First-principles data

Na2CoGeO4 [Pmn21]
functional: r2SCAN+U
mean Na on-site force constant: 74 N/m
mean Co on-site force constant: 188 N/m
mean Ge on-site force constant: 570 N/m
mean O on-site force constant: 228 N/m

TaFeTe3 [#11]
functional: rev-vdW-DF2
density of states within about 0.4 eV of the Fermi energy: 0.614 states/eV per atom
spin polarisation of the electronic states near the Fermi level: -8.45 %
max. atomic spin moment ms: 2.119 μ_B

Be2CdSe3 [#43], Se_i center
functional: hybrid DFT (HSE06)
charge-state transition level (2+/+) referenced to the VBM: 0.31 eV
charge-state transition level (2+/+) under the CBM: 3.03 eV
charge-state transition level (+/0) referenced to the VBM: 0.52 eV
charge-state transition level (+/0) under the CBM: 2.82 eV
charge-state transition level (0/2-) referenced to the VBM: 2.49 eV
charge-state transition level (0/2-) under the CBM: 0.85 eV

Mo(100) on top of SrSe(100)
functional: r2SCAN+rVV10
remark: this method failed a lab check: work of separation
work of separation W_sep: 1.37 J/m^2

AlRu3Y2 [#166]
functional: r2SCAN with spin–orbit coupling
magnetization due to electron spin: 0.22 T

bilayer with Sb2Te3 on top of SnSe2
functional: r2SCAN+rVV10 with HSE06 band edges
remark: unreliable, as it has next to no gap
CBO (top layer relative to the bottom layer): 0.429 eV

MgCu2SiSe3S [#8]
functional: hybrid DFT (HSE06)
calculated smallest valence-to-conduction band separation at the same k-point: 2.22 eV
density ρ: 4.36 g/cc
ΔE vs. competing phases: 7 meV/atom

NiPS4 [#12]
functional: r2SCAN+rVV10
layer exfoliation energy: 20.1 meV/Å²
energy per atom required to isolate a layer from the bulk: 61 meV/atom
monolayer density of states at the Fermi level: 0.29 per eV per atom
monolayer band overlap: 0.40 eV
Φ_monolayer: 5.29 eV